Calculations on YCo2Ge2 (I4/mmm, #139) with DFT (PBEsol) yield a unit cell volume of 152.5 Å³, a number of formula units Z of 2 and a volume per atom of 15.25 Å³.
Calculations on alpha-quartz SiO2 with DFT (r2SCAN) yield a unit cell volume of 113.8 Å³ and a number of formula units Z of 3.
With r²SCAN+rVV10, we obtain for BaMnTe2 (Pnma) a cell volume V of 562.1 Å³ and a number of formula units Z of 4.
With r²SCAN+rVV10, we obtain for CsRbAs2P (Fmmm, #69) a cell volume V (Z = 8) of 1424 Å³.
With r²SCAN+rVV10, we obtain for U3TiSb5 (P63/mcm) a conventional cell volume of 453.4 Å³ and a number of atoms in the cell of 18.
With DFT (r2SCAN), we obtain for Ca2SiO4 (Pna21) a cell volume of 689.4 Å³ and a number of atoms in the cell of 56.
With TPSS, we obtain for Mg2NbN3 (C2/c, #15) a unit cell volume of 297.6 Å³, a number of formula units Z of 4 and a volume per atom of 12.40 Å³.
Calculations on Y3BiO7 (Cmcm, #63) with SevenNet-0 (machine-learned potential) yield a unit cell volume of 630.6 Å³, a number of formula units Z of 4 and a volume per atom of 14.33 Å³.
Calculations on Zn5CdBe2S4Te4 (Cm, #8) with DFT (PBEsol) yield a cell volume (32 atoms) of 726.4 Å³.
Calculations on Ag8SF6 (R-3, #148) with PET-MAD-S 1.6 (machine-learned potential) yield a volume of the unit cell (hexagonal axes, Z = 3) of 722.3 Å³.
Calculations on CdBeTiSe4 (I-4, #82) with DFT (r2SCAN) yield a unit-cell volume (14 atoms) of 357.2 Å³ and a volume per atom of 25.51 Å³.
Calculations on W3TaMo2B2P2 (Pm, #6) with DFT (PBEsol) yield a unit cell volume (10 atoms) of 128.4 Å³.
Calculations on RhIn2 (Cmc21) with MACE-MPA-0 (machine-learned potential) yield a conventional cell volume of 274.9 Å³ and a number of formula units Z of 4.
Calculations on InGa3P3Sb (P3m1, #156) with DFT (PBEsol) yield a conventional cell volume (8 atoms) of 187.5 Å³.
With hybrid DFT (HSE06), we obtain for Ta2CoSi2 (Immm) a cell volume V (10 atoms) of 137.4 Å³.
With r²SCAN+rVV10, we obtain for La2O(CN2)2 (C2/c, #15) a volume of the unit cell (Z = 4) of 494.3 Å³.
Calculations on NaLiTl2Cl8 (I-4) with r²SCAN+rVV10 yield a unit cell volume of 603.6 Å³ and a number of formula units Z of 2.
With rev-vdW-DF2, we obtain for Sn3C2Ge (P3m1) a unit cell volume of 241.4 Å³ and a number of formula units Z of 2.
With PET-OMAD-S (machine-learned potential), we obtain for InScN2 (Cm, #8) a unit cell volume (16 atoms) of 235.8 Å³.
With r²SCAN+D3(BJ)-ATM, we obtain for Ca4Ag4Bi3Sb (Pm, #6) a conventional cell volume (12 atoms) of 308.4 Å³.
With EAM (force field), we obtain for Mg2Ni (Fm-3m) a cell volume V (12 atoms) of 265.8 Å³ and a volume per atom of 22.15 Å³.
With r²SCAN+rVV10, we obtain for BaO6Br2 (C2/c, #15) a unit cell volume (Z = 4) of 620.3 Å³ and a volume per atom of 17.23 Å³.
With SevenNet-l3i5 (machine-learned potential), we obtain for LaPrRh6B4 (P6/mmm, #191) a volume of the conventional unit cell of 166.4 Å³ and a number of atoms in the cell of 12.
With r²SCAN+rVV10, we obtain for Ag6IrCl12 (R-3, #148) a unit-cell volume (hexagonal axes) of 1278 Å³ and a number of formula units Z of 3.
With GFN1-xTB (tight binding), we obtain for fcc Pd a volume of the unit cell (4 atoms) of 63.27 Å³.
Calculations on Mg3SiGe2N6 (P31m) with DFT (PBEsol) yield a unit cell volume of 139.0 Å³ and a number of atoms in the cell of 12.
Calculations on Pb2STe (Pm, #6) with PET-MAD-S 1.6 (machine-learned potential) yield a unit cell volume of 132.2 Å³ and a number of atoms in the cell of 4.
Calculations on BaLa2MnS5 (I4/mcm, #140) with DFT (r2SCAN) yield a volume of the conventional unit cell (36 atoms) of 889.6 Å³.
With DFT (PBEsol), we obtain for AlB2-type BaGa2 a unit cell volume (Z = 1) of 83.24 Å³.
With SevenNet-0 (machine-learned potential), we obtain for TiMo2Al2 (P4/mbm) (remark: doubtful: it relaxed to a cell whose proportions differ from the given one's by over 8%) a conventional cell volume of 161.2 Å³ and a number of atoms in the cell of 10.
Calculations on Bi2ZnTiO6 (Cm, #8) with r²SCAN+rVV10 yield a unit cell volume of 270.8 Å³, a number of atoms in the cell of 20 and a volume per atom of 13.54 Å³.
Calculations on Ta3Ru (Pm-3n) with DFT (r2SCAN) yield a unit cell volume of 135.4 Å³ and a number of formula units Z of 2.